First-principles data

With r2SCAN, we obtain for CaIrN (P4$_2$/mmc, #131) an ε$_2$^inter(0.5 eV) of 40, an ε$_2$^inter(0.75 eV) of 19, an ε$_2$^inter(1 eV) of 14, an ε$_2$^inter(1.25 eV) of 13, an ε$_2$^inter(1.5 eV) of 7.1 and an ε$_2$^inter(2 eV) of 4.7.